[r2SCAN+SOC] B3CMo6 [Amm2]: unit-cell volume = 224.5 Å³, number of atoms in the cell = 20
[MACE-MPA-0 (machine-learned potential)] Hf2N3Nb2 [I4/mmm]: volume of the conventional unit cell (Z = 2) = 177.6 Å³
[BEEF-vdW] glaserite-type K3LuO8V2: volume of the unit cell = 238.0 Å³, number of formula units Z = 1
[HSE06+D3] SiI3 [R-3]: unit cell volume (hexagonal axes) = 1097 Å³, number of atoms in the cell = 24, volume per atom = 45.72 Å³
[r2SCAN+rVV10] HgIn2S3Se [R-3m]: unit cell volume (hexagonal axes) = 1003 Å³, number of formula units Z = 6
[r2SCAN+rVV10] B2BaO4 [C2]: unit cell volume = 193.1 Å³, number of formula units Z = 2
[LDA] UPtSn [F-43m]: unit cell volume (12 atoms) = 277.4 Å³
[MACE-MPA-0 (machine-learned potential)] Hg3PbTe4 [Pm-3m]: unit cell volume (Z = 1) = 251.2 Å³, volume per atom = 31.40 Å³
[r2SCAN+rVV10] Ca2IN [R-3m]: volume of the conventional unit cell (hexagonal axes, Z = 3) = 269.2 Å³
[r2SCAN+rVV10] CaCuZnP2 [P3m1]: unit cell volume (Z = 1) = 89.55 Å³
[PET-OMat-S (machine-learned potential)] Cd6SeTe5 [P31m]: volume of the conventional unit cell = 422.4 Å³, number of formula units Z = 1, volume per atom = 35.20 Å³
[HSE06] LN-type O3SnZn: unit-cell volume (hexagonal axes) = 336.6 Å³, number of atoms in the cell = 30
[PET-OMat-S (machine-learned potential)] PtRuSi2Zr [I-4m2]: cell volume = 158.4 Å³, number of formula units Z = 2, volume per atom = 15.84 Å³
[r2SCAN] AsGa3InPSb2 [Pmm2]: conventional cell volume (8 atoms) = 211.6 Å³
[PBEsol] AuHfLu2 [P4/mmm]: cell volume V (4 atoms) = 89.93 Å³, volume per atom = 22.48 Å³
[r2SCAN] ClHoO4W [C2/m]: volume of the unit cell = 479.6 Å³, number of formula units Z = 4